crystal & symmetry & case & functional & static dielectric constant \\
\hline
InCdBiBr5Cl & P1 & - & DFT-PBEsol & 15.2 \\
Al2B3N5 & I-4m2 & at 2 GPa & r2SCAN+D4 & 9.1 \\
WMo₂Te₆ & P3m1 & - & r2SCAN and r2SCAN+rVV10 & 15.0 \\
MnVSbO₆ & Pbcn & - & r2SCAN+U and HSE06 & 14.3 \\
LiAg₃HfSe₄ & P4̄3m & - & LDA+U & 9.1 \\
ZnNiF₆ & R3̄ & - & r2SCAN+U & 7.0 \\
LiGaBr4 & P21/c & - & r2SCAN and r2SCAN+rVV10 & 6.0 \\
Sr₂LaInTe₄ & P2/m & - & r2SCAN and r2SCAN+rVV10 & 15.9 \\
HgBeSe2 & I-42d & - & r2SCANh & 14.5 \\
HgP₂ & P6₃/mmc & - & r2SCAN and r2SCAN+rVV10 & 19.7 \\
MgAsPN4 & Cc & - & DFT-r2SCAN & 9.5 \\
YN & P63/mmc & - & DFT-r2SCAN & 35.7 \\